{"formula": "Be2Os(CN)6", "sg": "P1", "xc": "r2SCAN+rVV10", "energy above competing phases [meV/atom]": 244}
{"formula": "tetragonal SnCo4Zr3", "sg": "I4/mmm", "xc": "DFT-r2SCAN", "energy above competing phases [meV/atom]": 25, "states at Fermi level [per eV per atom]": 0.35}
{"formula": "rhombohedral GaCaBr3", "sg": "R-3", "xc": "vdW-DF3-opt2", "energy above competing phases [meV/atom]": 28}
{"formula": "orthorhombic AuCsS", "sg": "Pmma", "xc": "r2SCAN+rVV10", "energy above competing phases [meV/atom]": 29}
{"formula": "triclinic C3H4O2Se", "sg": "P-1", "xc": "r2SCAN+rVV10", "energy above competing phases [meV/atom]": 262}
{"formula": "tetragonal Ag2CaSr2", "sg": "P4/mbm", "xc": "DFT-r2SCAN", "energy above competing phases [meV/atom]": 2, "states at Fermi level [per eV per atom]": 0.75}
{"formula": "monoclinic NbSeS2", "sg": "P21/m", "xc": "r2SCAN+rVV10", "energy above competing phases [meV/atom]": 30, "states at Fermi level [per eV per atom]": 0.30}
{"formula": "monoclinic ZrMgCu2O4", "sg": "C2/m", "xc": "r2SCANh", "energy above competing phases [meV/atom]": 55}
{"formula": "tetragonal In3Li2", "sg": "I41/amd", "xc": "DFT-r2SCAN", "energy above competing phases [meV/atom]": 13, "states at Fermi level [per eV per atom]": 0.28}
{"formula": "orthorhombic RbFeOHF3", "sg": "Pnma", "xc": "DFT-r2SCAN", "energy above competing phases [meV/atom]": 15}
{"formula": "monoclinic V4Co2O13", "sg": "C2/m", "xc": "r2SCAN+U", "energy above competing phases [meV/atom]": 54}
{"formula": "rhombohedral NbInF6", "sg": "R-3", "xc": "r2SCAN+rVV10", "energy above competing phases [meV/atom]": -45}